Calculated properties

At the r2SCAN + SOC level, Sr₅Sb₃F in I4/mcm (remark: The undoped crystal's own electrons and holes change the coefficient by 10 μV/K or more up to 10¹⁸ per cm³ at 900 K, and the second set's often at heavier doping and lower temperature too. Those values hang on the gap, and on giving electrons and holes the same relaxation time. r2SCAN usually makes a gap too narrow. HSE06 gives these bands a gap of 0.99 eV) shows a undoped carriers of each sign (600 K) of 1.6e+16 per cm³ and a undoped carriers of each sign (900 K) of 4.9e+17 per cm³.
At the r2SCAN + SOC level, IrP2 in P21/c (remark: The undoped crystal's own electrons and holes change the coefficient by 10 μV/K or more up to 10¹⁹ per cm³ at 900 K, and the second set's often at heavier doping and lower temperature too. Those values hang on the gap, and on giving electrons and holes the same relaxation time. r2SCAN usually makes a gap too narrow. HSE06 gives these bands a gap of 1.17 eV) shows a undoped carriers of each sign (600 K) of 5.8e+16 per cm³ and a undoped carriers of each sign (900 K) of 1.4e+18 per cm³.
At the r2SCAN + SOC level, Bi4As2S3 in P-3m1 (remark: The undoped crystal's own electrons and holes change the coefficient by 10 μV/K or more up to 10¹⁹ per cm³ at 300 K, up to 10²⁰ at 600 K and up to 10²⁰ at 900 K, and the second set's often at heavier doping and lower temperature too. Those values hang on the gap, and on giving electrons and holes the same relaxation time. r2SCAN usually makes a gap too narrow. HSE06 gives these bands a gap of 0.10 eV) shows a undoped carriers of each sign (300 K) of 5e+18 per cm³, a undoped carriers of each sign (600 K) of 2.6e+19 per cm³ and a undoped carriers of each sign (900 K) of 6.4e+19 per cm³.
According to r2SCAN + SOC, Ba₅In₄Te₄S₇ in Imm2 has a undoped carriers of each sign (900 K) of 1.8e+15 per cm³.
At the HSE06 + SOC level, AgCuIn2Te4 in I-42m shows a undoped carriers of each sign (300 K) of 8.9e+13 per cm³, a undoped carriers of each sign (600 K) of 5.3e+16 per cm³ and a undoped carriers of each sign (900 K) of 7.2e+17 per cm³.
According to HSE06 + SOC, Hg₄TeSe₂S in I4̄2m has a undoped carriers of each sign (300 K) of 9.1e+17 per cm³, a undoped carriers of each sign (600 K) of 3.5e+18 per cm³ and a undoped carriers of each sign (900 K) of 8e+18 per cm³.
At the HSE06 + SOC level, Sb2OSeS in C2/m shows a undoped carriers of each sign (900 K) of 1.1e+16 per cm³.
According to r2SCAN + SOC, AgInTeS₄ in Imma (remark: The undoped crystal's own electrons and holes change the coefficient by 10 μV/K or more up to 10¹⁸ per cm³ at 600 K and up to 10¹⁹ at 900 K, and the second set's often at heavier doping and lower temperature too. Those values, of which some even have their sign reversed, hang on the gap, and on giving electrons and holes the same relaxation time. r2SCAN usually makes a gap too narrow. HSE06 gives these bands a gap of 1.16 eV) has a undoped carriers of each sign (600 K) of 6.8e+16 per cm³ and a undoped carriers of each sign (900 K) of 1.7e+18 per cm³.
At the HSE06 + SOC level, TeSe in P1 shows a undoped carriers of each sign (600 K) of 5.5e+15 per cm³ and a undoped carriers of each sign (900 K) of 2.5e+17 per cm³.
At the r2SCAN + SOC level, Pd₅SnSi in P4/mmm (remark: The undoped crystal's own electrons and holes change the coefficient by 10 μV/K or more up to 10²⁰ per cm³ at 300 K, up to 10²¹ at 600 K and up to 10²¹ at 900 K, and the second set's often at heavier doping and lower temperature too. Those values hang on the overlap, and on giving electrons and holes the same relaxation time) shows a undoped carriers of each sign (300 K) of 1.7e+21 per cm³, a undoped carriers of each sign (600 K) of 1.8e+21 per cm³ and a undoped carriers of each sign (900 K) of 1.9e+21 per cm³.
At the r2SCAN + SOC level, YSe₂ in P2₁/c (remark: The undoped crystal's own electrons and holes change the coefficient by 10 μV/K or more up to 10¹⁹ per cm³ at 600 K and up to 10¹⁹ at 900 K, and the second set's often at heavier doping and lower temperature too. Those values hang on the gap, and on giving electrons and holes the same relaxation time. r2SCAN usually makes a gap too narrow. HSE06 gives these bands a gap of 0.54 eV) shows a undoped carriers of each sign (300 K) of 9.7e+16 per cm³, a undoped carriers of each sign (600 K) of 3.4e+18 per cm³ and a undoped carriers of each sign (900 K) of 1.4e+19 per cm³.
At the r2SCAN + SOC level, MgZnSi₂As₄ in I4̄ shows a undoped carriers of each sign (900 K) of 7.5e+15 per cm³.
According to r2SCAN + SOC, Y2ScN3 in P-3m1 (remark: The undoped crystal's own electrons and holes change the coefficient by 10 μV/K or more up to 10¹⁹ per cm³ at 600 K and up to 10¹⁹ at 900 K, and the second set's often at heavier doping and lower temperature too. Those values, of which some even have their sign reversed, hang on the gap, and on giving electrons and holes the same relaxation time. r2SCAN usually makes a gap too narrow. HSE06 gives these bands a gap of 0.98 eV) has a undoped carriers of each sign (300 K) of 2.3e+15 per cm³, a undoped carriers of each sign (600 K) of 6.2e+17 per cm³ and a undoped carriers of each sign (900 K) of 5.5e+18 per cm³.
According to HSE06 + SOC, Sn₂Te₅ in C2/m has a undoped carriers of each sign (300 K) of 5.8e+15 per cm³, a undoped carriers of each sign (600 K) of 4.1e+17 per cm³ and a undoped carriers of each sign (900 K) of 3e+18 per cm³.
At the HSE06 + SOC level, SrCaZnAs₂ in Cmc2₁ shows a undoped carriers of each sign (600 K) of 1.6e+14 per cm³ and a undoped carriers of each sign (900 K) of 1.9e+16 per cm³.
According to r2SCAN + SOC, BaGa₂Te₄ in Cccm (remark: The undoped crystal's own electrons and holes change the coefficient by 10 μV/K or more up to 10¹⁸ per cm³ at 600 K and up to 10¹⁹ at 900 K, and the second set's often at heavier doping and lower temperature too. Those values, of which some even have their sign reversed, hang on the gap, and on giving electrons and holes the same relaxation time. r2SCAN usually makes a gap too narrow. HSE06 gives these bands a gap of 0.95 eV) has a undoped carriers of each sign (300 K) of 7.9e+13 per cm³, a undoped carriers of each sign (600 K) of 9e+16 per cm³ and a undoped carriers of each sign (900 K) of 1.2e+18 per cm³.